At the r2SCAN level, KP<sub>4</sub>N<sub>7</sub> [Pnma] shows a C<sub>V</sub> at 50 K of 20 J/(mol K), a C<sub>V</sub> at 100 K of 56 J/(mol K), a C<sub>V</sub> at 200 K of 121 J/(mol K), a C<sub>V</sub> at 298 K of 169 J/(mol K), a C<sub>V</sub> at 600 K of 246 J/(mol K) and a C<sub>V</sub> at 1000 K of 277 J/(mol K).
At the r2SCAN level, Ti5S8 [C2/m] shows a C<sub>V</sub> at 50 K of 42 J/(mol K), a C<sub>V</sub> at 100 K of 139 J/(mol K), a C<sub>V</sub> at 200 K of 250 J/(mol K), a C<sub>V</sub> at 298 K of 287 J/(mol K), a C<sub>V</sub> at 600 K of 315 J/(mol K) and a C<sub>V</sub> at 1000 K of 321 J/(mol K).
According to r²SCAN+U, Sr2Mn3O8 [C2/m] has a C<sub>V</sub> at 50 K of 27 J/(mol K), a C<sub>V</sub> at 100 K of 84 J/(mol K), a C<sub>V</sub> at 200 K of 185 J/(mol K), a C<sub>V</sub> at 298 K of 242 J/(mol K), a C<sub>V</sub> at 600 K of 299 J/(mol K) and a C<sub>V</sub> at 1000 K of 315 J/(mol K).
According to r2SCAN, LaPt [Cmcm] has a C<sub>V</sub> at 50 K of 31.6 J/(mol K), a C<sub>V</sub> at 100 K of 44.0 J/(mol K), a C<sub>V</sub> at 200 K of 48.2 J/(mol K), a C<sub>V</sub> at 298 K of 49.2 J/(mol K), a C<sub>V</sub> at 600 K of 49.8 J/(mol K) and a C<sub>V</sub> at 1000 K of 49.8 J/(mol K).
At the r²SCAN+U level, Mn<sub>2</sub>NbO<sub>3</sub>(PO<sub>4</sub>) [Cm] shows a C<sub>V</sub> at 50 K of 35 J/(mol K), a C<sub>V</sub> at 100 K of 89 J/(mol K), a C<sub>V</sub> at 200 K of 158 J/(mol K), a C<sub>V</sub> at 298 K of 197 J/(mol K), a C<sub>V</sub> at 600 K of 246 J/(mol K) and a C<sub>V</sub> at 1000 K of 263 J/(mol K).
At the r2SCAN level, RbLiMoO<sub>4</sub> [Cc] shows a C<sub>V</sub> at 50 K of 43.4 J/(mol K), a C<sub>V</sub> at 100 K of 73.5 J/(mol K), a C<sub>V</sub> at 200 K of 111.3 J/(mol K), a C<sub>V</sub> at 298 K of 133.0 J/(mol K), a C<sub>V</sub> at 600 K of 159.6 J/(mol K) and a C<sub>V</sub> at 1000 K of 168.7 J/(mol K).
According to r²SCAN+rVV10, SrAl2Cl8 [P2/c] has a C<sub>V</sub> at 50 K of 96 J/(mol K), a C<sub>V</sub> at 100 K of 166 J/(mol K), a C<sub>V</sub> at 200 K of 223 J/(mol K), a C<sub>V</sub> at 298 K of 246 J/(mol K), a C<sub>V</sub> at 600 K of 266 J/(mol K) and a C<sub>V</sub> at 1000 K of 272 J/(mol K).
According to r²SCAN+U, delafossite AgCrO<sub>2</sub> [R-3m] has a C<sub>V</sub> at 50 K of 14.0 J/(mol K), a C<sub>V</sub> at 100 K of 30.8 J/(mol K), a C<sub>V</sub> at 200 K of 59.2 J/(mol K), a C<sub>V</sub> at 298 K of 76.0 J/(mol K), a C<sub>V</sub> at 600 K of 92.4 J/(mol K) and a C<sub>V</sub> at 1000 K of 97.2 J/(mol K).
At the r²SCAN+rVV10 level, tetragonal Rb<sub>2</sub>TeBr<sub>6</sub> shows a C<sub>V</sub> at 50 K of 144.0 J/(mol K), a C<sub>V</sub> at 100 K of 192.6 J/(mol K), a C<sub>V</sub> at 200 K of 215.1 J/(mol K), a C<sub>V</sub> at 298 K of 220.5 J/(mol K), a C<sub>V</sub> at 600 K of 223.2 J/(mol K) and a C<sub>V</sub> at 1000 K of 224.1 J/(mol K).
At the r2SCAN level, Si(SeO<sub>3</sub>)<sub>2</sub> [P2<sub>1</sub>/c] shows a C<sub>V</sub> at 50 K of 18.9 J/(mol K), a C<sub>V</sub> at 100 K of 53.1 J/(mol K), a C<sub>V</sub> at 200 K of 112.5 J/(mol K), a C<sub>V</sub> at 298 K of 151.2 J/(mol K), a C<sub>V</sub> at 600 K of 199.8 J/(mol K) and a C<sub>V</sub> at 1000 K of 215.1 J/(mol K).
At the r²SCAN+rVV10 level, YInSe<sub>3</sub> [P3m1] shows a C<sub>V</sub> at 50 K of 48.5 J/(mol K), a C<sub>V</sub> at 100 K of 89.5 J/(mol K), a C<sub>V</sub> at 200 K of 113.5 J/(mol K), a C<sub>V</sub> at 298 K of 119.5 J/(mol K), a C<sub>V</sub> at 600 K of 123.5 J/(mol K) and a C<sub>V</sub> at 1000 K of 124.0 J/(mol K).
According to r2SCAN, GdMoO<sub>4</sub>F [P2<sub>1</sub>/c] has a C<sub>V</sub> at 50 K of 28.0 J/(mol K), a C<sub>V</sub> at 100 K of 67.9 J/(mol K), a C<sub>V</sub> at 200 K of 112.7 J/(mol K), a C<sub>V</sub> at 298 K of 134.4 J/(mol K), a C<sub>V</sub> at 600 K of 160.3 J/(mol K) and a C<sub>V</sub> at 1000 K of 169.4 J/(mol K).
According to r²SCAN+U, SrCo<sub>4</sub>O<sub>8</sub> [C2/m] has a C<sub>V</sub> at 50 K of 23 J/(mol K), a C<sub>V</sub> at 100 K of 64 J/(mol K), a C<sub>V</sub> at 200 K of 160 J/(mol K), a C<sub>V</sub> at 298 K of 225 J/(mol K), a C<sub>V</sub> at 600 K of 294 J/(mol K) and a C<sub>V</sub> at 1000 K of 312 J/(mol K).
According to r²SCAN+rVV10, defect chalcopyrite HgGa<sub>2</sub>Se<sub>4</sub> has a C<sub>V</sub> at 50 K of 67.2 J/(mol K), a C<sub>V</sub> at 100 K of 119.7 J/(mol K), a C<sub>V</sub> at 200 K of 156.1 J/(mol K), a C<sub>V</sub> at 298 K of 165.9 J/(mol K), a C<sub>V</sub> at 600 K of 172.2 J/(mol K) and a C<sub>V</sub> at 1000 K of 173.6 J/(mol K).
According to r²SCAN+rVV10, Ba<sub>2</sub>ZnGeO [P2<sub>1</sub>/m] has a C<sub>V</sub> at 50 K of 53.0 J/(mol K), a C<sub>V</sub> at 100 K of 90.0 J/(mol K), a C<sub>V</sub> at 200 K of 112.5 J/(mol K), a C<sub>V</sub> at 298 K of 118.5 J/(mol K), a C<sub>V</sub> at 600 K of 123.0 J/(mol K) and a C<sub>V</sub> at 1000 K of 124.0 J/(mol K).
According to r2SCAN, ErPO<sub>4</sub> [I4<sub>1</sub>/amd] has a C<sub>V</sub> at 50 K of 13.2 J/(mol K), a C<sub>V</sub> at 100 K of 40.2 J/(mol K), a C<sub>V</sub> at 200 K of 76.8 J/(mol K), a C<sub>V</sub> at 298 K of 98.4 J/(mol K), a C<sub>V</sub> at 600 K of 129.6 J/(mol K) and a C<sub>V</sub> at 1000 K of 141.6 J/(mol K).
At the r2SCAN level, LiPdAlF<sub>6</sub> [P-31c] shows a C<sub>V</sub> at 50 K of 23.4 J/(mol K), a C<sub>V</sub> at 100 K of 71.1 J/(mol K), a C<sub>V</sub> at 200 K of 143.1 J/(mol K), a C<sub>V</sub> at 298 K of 178.2 J/(mol K), a C<sub>V</sub> at 600 K of 210.6 J/(mol K) and a C<sub>V</sub> at 1000 K of 219.6 J/(mol K).
At the r²SCAN+rVV10 level, Sn<sub>3</sub>SeS<sub>3</sub> [P2<sub>1</sub>/m] shows a C<sub>V</sub> at 50 K of 66.5 J/(mol K), a C<sub>V</sub> at 100 K of 116.9 J/(mol K), a C<sub>V</sub> at 200 K of 154.7 J/(mol K), a C<sub>V</sub> at 298 K of 164.5 J/(mol K), a C<sub>V</sub> at 600 K of 172.2 J/(mol K) and a C<sub>V</sub> at 1000 K of 173.6 J/(mol K).
According to r2SCAN, AgCuAl2O4 [P-6m2] has a C<sub>V</sub> at 50 K of 20.0 J/(mol K), a C<sub>V</sub> at 100 K of 50.4 J/(mol K), a C<sub>V</sub> at 200 K of 106.4 J/(mol K), a C<sub>V</sub> at 298 K of 142.4 J/(mol K), a C<sub>V</sub> at 600 K of 181.6 J/(mol K) and a C<sub>V</sub> at 1000 K of 192.8 J/(mol K).
According to r²SCAN+U, KCr<sub>3</sub>(SO<sub>4</sub>)<sub>2</sub>(OH)<sub>6</sub> [R-3m] has a C<sub>V</sub> at 50 K of 44 J/(mol K), a C<sub>V</sub> at 100 K of 135 J/(mol K), a C<sub>V</sub> at 200 K of 281 J/(mol K), a C<sub>V</sub> at 298 K of 377 J/(mol K), a C<sub>V</sub> at 600 K of 515 J/(mol K) and a C<sub>V</sub> at 1000 K of 572 J/(mol K).
At the r²SCAN+rVV10 level, La<sub>2</sub>Hf<sub>2</sub>O<sub>5</sub>Te<sub>2</sub> [I4/mmm] shows a C<sub>V</sub> at 50 K of 65 J/(mol K), a C<sub>V</sub> at 100 K of 138 J/(mol K), a C<sub>V</sub> at 200 K of 207 J/(mol K), a C<sub>V</sub> at 298 K of 235 J/(mol K), a C<sub>V</sub> at 600 K of 263 J/(mol K) and a C<sub>V</sub> at 1000 K of 270 J/(mol K).
At the r²SCAN+rVV10 level, BaSrCa<sub>2</sub>Sb<sub>2</sub>O [I4mm] shows a C<sub>V</sub> at 50 K of 65.1 J/(mol K), a C<sub>V</sub> at 100 K of 120.4 J/(mol K), a C<sub>V</sub> at 200 K of 156.1 J/(mol K), a C<sub>V</sub> at 298 K of 165.2 J/(mol K), a C<sub>V</sub> at 600 K of 172.2 J/(mol K) and a C<sub>V</sub> at 1000 K of 173.6 J/(mol K).
According to r2SCAN, CuPtTeO6 [C2/c] has a C<sub>V</sub> at 50 K of 23.4 J/(mol K), a C<sub>V</sub> at 100 K of 62.1 J/(mol K), a C<sub>V</sub> at 200 K of 124.2 J/(mol K), a C<sub>V</sub> at 298 K of 163.8 J/(mol K), a C<sub>V</sub> at 600 K of 205.2 J/(mol K) and a C<sub>V</sub> at 1000 K of 216.9 J/(mol K).
According to r2SCAN, ZrSnO4 [Cmmm] has a C<sub>V</sub> at 50 K of 13.2 J/(mol K), a C<sub>V</sub> at 100 K of 42.6 J/(mol K), a C<sub>V</sub> at 200 K of 88.8 J/(mol K), a C<sub>V</sub> at 298 K of 113.4 J/(mol K), a C<sub>V</sub> at 600 K of 138.6 J/(mol K) and a C<sub>V</sub> at 1000 K of 145.2 J/(mol K).